Simulation summary

- ordered Ba$_{1.5}$Sr$_{0.5}$Zn in P4mm: r²SCAN+rVV10 formation energy -0.14 eV per atom
- Ba$_6$Bi$_3$O in Cmc2$_1$: r²SCAN+rVV10 formation energy -1.40 eV per atom